First-principles data

Compound & Symmetry & Theory & Result \\
\hline
Y$_{6}$N$_{3}$S$_{2}$O & C2/m & r2SCAN+rVV10 & unit-cell volume (Z = 2) 395.4 Å³; volume per atom 16.48 Å³ \\
TiAl3-type NbGa$_{3}$ & - & DFT (r2SCAN) & unit-cell volume 125.4 Å³; number of atoms in the cell 8 \\
Co$_{2}$Ag$_{2}$Cu$_{3}$ & I4mm & EAM (force field) & unit-cell volume (Z = 2) 188.4 Å³ \\
SrEu3Mg4Bi8 & Amm2 & DFT-PBEsol & unit-cell volume 935.9 Å³; number of atoms in the cell 32; volume per atom 29.25 Å³ \\
URa$_{2}$S$_{4}$ & Pbam & r2SCAN+rVV10 & unit-cell volume (14 atoms) 435.4 Å³; volume per atom 31.10 Å³ \\
Sr6NiIr & C2/m & r2SCAN+rVV10 & unit-cell volume (Z = 2) 652.0 Å³ \\
Rb$_{3}$Sr$_{2}$PuO$_{6}$ & C2/m & DFT (r2SCAN) & unit-cell volume 445.9 Å³; number of atoms in the cell 24 \\
ScIn$_{2}$AuO$_{6}$ & P$\bar{1}$ & vdW-DF-cx & unit-cell volume 123.5 Å³; number of formula units Z 1 \\
MgBi$_{2}$Te$_{4}$ & R$\bar{3}$m & HSE06+D3 & unit-cell volume (hexagonal axes) 673.2 Å³; number of formula units Z 3 \\
Mo4Ag & P-1 & DFT (r2SCAN) & unit-cell volume 79.85 Å³; number of atoms in the cell 5 \\
SrRh2B2 & I4/mmm & DFT-PBE & unit-cell volume 162.3 Å³; number of formula units Z 2; volume per atom 16.23 Å³ \\
CuAuWTe$_{4}$ & P2$_{1}$/m & DFT (r2SCAN) & unit-cell volume (14 atoms) 388.1 Å³ \\